First-principles data

Q: What does r2SCAN+U give for AgCuO4V in I-4, tetragonal?
A: The energy above the hull (EAH) is 62 meV per atom and the ρ_calc is 4.87 g/cm3.

Q: What does r2SCAN+U give for BrCl4Pu2 in R-3m, rhombohedral?
A: The calculated band-gap energy (incl. SOC) is 0.00 eV.